We ran r2SCAN on LaAg2Au2 (C2/m) and found that its calculated E_g^SOC is 0.00 eV. We ran r2SCAN on HfZr2C2 (C2/c) and found that its calculated E_g^SOC is 0.00 eV. We ran HSE06 on Y6BiSb2As3 (C2/m) and found that its calculated E_g^SOC is 0.00 eV. We ran HSE06 on Li2AuBi (F-43m) and found that its calculated E_g^SOC is 0.00 eV. When K2U2TiSe6 (C2/m) is calculated with r²SCAN+rVV10, the calculated E_g^SOC is 0.00 eV. We ran r2SCAN on Sc3PdPt2Ga3 (P-62m) and found that its calculated E_g^SOC is 0.00 eV. We ran HSE06 on Ti8Ge15RuO48 (P1) and found that its calculated E_g^SOC is 2.50 eV and its signed distance to the hull of all other phases (positive above) is 53 meV per atom. We ran r2SCAN on MgPd2Au8 (Immm) and found that its calculated E_g^SOC is 0.00 eV. We ran HSEsol on AgIn23Sb8S48 (Pm) and found that its calculated E_g^SOC is 0.98 eV, its crystallographic density D_x is 4.77 g/cc and its signed distance to the hull of all other phases (positive above) is 54 meV per atom. When Hg2W9O27 (Cmc21) is calculated with HSE06, the calculated E_g^SOC is 0.85 eV, the crystallographic density D_x is 7.56 g/cc and the signed distance to the hull of all other phases (positive above) is 33 meV per atom. When HfFe6Al6 (Immm) is calculated with r2SCAN, the calculated E_g^SOC is 0.00 eV. When SrPt2Ga4 (Pnma) is calculated with r2SCAN, the calculated E_g^SOC is 0.00 eV. When GdY2Mg3ZnTl2 (Amm2) is calculated with r2SCAN, the calculated E_g^SOC is 0.00 eV. When Ta2V3B6 (Cmmm) is calculated with r2SCAN, the calculated E_g^SOC is 0.00 eV. When Cu2Au2Sn (P4/mbm) is calculated with r2SCAN, the calculated E_g^SOC is 0.00 eV. When Rh3Bi2As (Cmc21) is calculated with r2SCAN, the calculated E_g^SOC is 0.00 eV. We ran r2SCAN on La3Bi3O11 (Pn-3) and found that its calculated E_g^SOC is 0.00 eV. When NaW2O2Br6 (Imm2) is calculated with r²SCAN+U+rVV10, the calculated E_g^SOC is 0.00 eV. When CaRhPtGa2 (I-4m2) is calculated with r2SCAN, the calculated E_g^SOC is 0.00 eV. We ran r2SCAN on ordered Hf1.5Zr0.5Co (Pmc21) and found that its calculated E_g^SOC is 0.00 eV. We ran r2SCAN on ZrAu6Ga (C2/m) and found that its calculated E_g^SOC is 0.00 eV. When Cd31GeSe24S8 (Cm) is calculated with HSEsol, the calculated E_g^SOC is 1.05 eV, the crystallographic density D_x is 5.46 g/cc and the signed distance to the hull of all other phases (positive above) is 18 meV per atom. We ran r2SCAN on Y4AuZn2Al (R-3m) and found that its calculated E_g^SOC is 0.00 eV. We ran r2SCAN on Mg2NbIr5B2 (P4/mbm) and found that its calculated E_g^SOC is 0.00 eV. We ran HSE06 on Ba4BiScTi4O15 (Cmmm) and found that its calculated E_g^SOC is 2.73 eV. We ran r2SCAN on La3MgPt8 (R3m) and found that its calculated E_g^SOC is 0.00 eV. We ran r2SCAN on TiTa2Pt (P42/mmc) and found that its calculated E_g^SOC is 0.00 eV. When Pd6Cu5Sn (Cmmm) is calculated with r2SCAN, the calculated E_g^SOC is 0.00 eV. When LaRh2SnP (P4/nmm) is calculated with HSE06, the calculated E_g^SOC is 0.00 eV. We ran HSE06 on a randomly mixed alloy of LiTa0.5Nb0.5O3 (R3c) and found that its calculated E_g^SOC is 5.05 eV, its calculated direct band gap is 5.11 eV, its calculated bowing constant of the band gap is 0.67 eV and its bowing parameter b (with SOC) is 0.58 eV. When Zr3Te2S4 (P3m1) is calculated with r²SCAN+rVV10, the calculated E_g^SOC is 0.00 eV. We ran HSE06 on a randomly mixed alloy of Ce0.514Zr0.486O2 (Fm-3m) and found that its calculated E_g^SOC is 3.32 eV.